First-principles data

Task: estimate the GGA-PBEsol result for Ni8Zn5HgGe2 (Cmmm) (remark: doubtful: the cell and its end members may not have kept one structure).
Answer: mixing enthalpy with respect to I4/mmm Ni4Zn3Ge and I4/mmm Ni4Hg3Ge 32.63 meV/atom